Simulation summary

With DFT-r2SCAN, we obtain for VCoKS3 (P21/m) a net moment of 0.97 μB per formula unit.
With DFT-r2SCAN, we obtain for Al6Fe6Ca (Immm) a net moment of 11.84 μB per formula unit.